Computed values

formula	symmetry	theory	unit cell volume [Å³]	number of atoms in the cell
Zn2GeS4	I-4	r²SCAN+rVV10	283.8	14